{"formula": "AgZn7Pt", "sg": "Fmm2", "xc": "r²SCAN+rVV10", "cell volume V (Z = 4) [Å³]": 510.2}
{"formula": "SnCa2NaH", "sg": "P4/mmm", "xc": "r²SCAN+rVV10", "cell volume V [Å³]": 112.7, "number of atoms in the cell": 5}
{"formula": "SiGe5C2", "sg": "P3m1", "xc": "rev-vdW-DF2", "cell volume V [Å³]": 147.9, "number of atoms in the cell": 8}
{"formula": "inverse perovskite Ca3NTl", "xc": "PBE", "cell volume V [Å³]": 121.4, "number of atoms in the cell": 5, "volume per atom [Å³]": 24.29}
{"formula": "Ba2NaKBr6", "sg": "R3", "xc": "PET-OMAD-S (machine-learned potential)", "cell volume V (hexagonal axes) [Å³]": 1144, "number of atoms in the cell": 30}
{"formula": "Cu2YbSi2", "sg": "I4/mmm", "xc": "PBEsol", "cell volume V (10 atoms) [Å³]": 151.6}
{"formula": "BaCu2P2Se6", "sg": "P-1", "xc": "r²SCAN+rVV10", "cell volume V (Z = 1) [Å³]": 283.6}
{"formula": "SbGa4As5", "sg": "R3m", "xc": "PBEsol", "cell volume V (hexagonal axes) [Å³]": 735.4, "number of formula units Z": 3}
{"formula": "monoclinic GaTe", "sg": "C2/m", "xc": "r²SCAN+rVV10", "cell volume V [Å³]": 730.8, "number of atoms in the cell": 24, "volume per atom [Å³]": 30.45}
{"formula": "Fe2PbSe4", "sg": "I422", "xc": "r²SCAN+rVV10", "cell volume V [Å³]": 348.9, "number of formula units Z": 2}
{"formula": "Au2Rb2Se3S", "sg": "Amm2", "xc": "PBEsol", "cell volume V [Å³]": 451.8, "number of atoms in the cell": 16}
{"formula": "MoTiHf", "sg": "P3m1", "xc": "r²SCAN", "cell volume V (Z = 1) [Å³]": 53.58}
{"formula": "MgSiH6", "sg": "R-3", "xc": "PBEsol", "cell volume V (hexagonal axes, Z = 3) [Å³]": 196.1, "volume per atom [Å³]": 8.170}
{"formula": "WSnO4", "sg": "C2/c", "xc": "HSE06", "cell volume V (Z = 4) [Å³]": 371.0}
{"formula": "Cd2SnS4", "sg": "I-42m", "xc": "HSE06+D3", "cell volume V (Z = 2) [Å³]": 353.4}
{"formula": "CdLaCsTe3", "sg": "Cmcm", "xc": "r²SCAN", "cell volume V (Z = 4) [Å³]": 983.5}
{"formula": "MnF", "sg": "R-3m", "xc": "HSE06", "cell volume V (hexagonal axes, 12 atoms) [Å³]": 184.2, "volume per atom [Å³]": 15.35}
{"formula": "Hf2LiN3", "sg": "C2/m", "xc": "r²SCAN", "cell volume V (Z = 2) [Å³]": 137.3}
{"formula": "SnTiSr2O6", "sg": "Fm-3m", "xc": "MACE-MPA-0 (machine-learned potential)", "cell volume V (Z = 4) [Å³]": 519.9}
{"formula": "Ti3B8", "sg": "C2/m", "xc": "PBE", "cell volume V (Z = 2) [Å³]": 181.5}
{"formula": "Ga2AlTl3S3Se3", "sg": "Cm", "xc": "LDA", "cell volume V (24 atoms) [Å³]": 591.7}
{"formula": "wolframite-type MgMoO4", "sg": "P2/c", "xc": "r²SCAN", "cell volume V [Å³]": 130.6, "number of atoms in the cell": 12}
{"formula": "C18H19I2FeN6O3S2", "sg": "Cc", "xc": "r²SCAN+rVV10", "cell volume V [Å³]": 2349, "number of atoms in the cell": 204, "volume per atom [Å³]": 11.52}
{"formula": "Ca2SeS", "sg": "P4/mmm", "xc": "PET-MAD-S 1.6+D3(BJ) (machine-learned potential)", "cell volume V [Å³]": 96.91, "number of atoms in the cell": 4}